First-principles data

AgCuHgSiS4 (100) (I-4, no. 82), 13.8 Å film
functional: GGA-PBEsol
work function: 5.46 eV

Y3PtIn5 (10-10) (P-62m, no. 189), 12.8 Å film
functional: HSEsol
work function: 3.74 eV

C14 ZrV2 (10-10), 13.4 Å film
functional: vdW-DF2
work function: 3.19 eV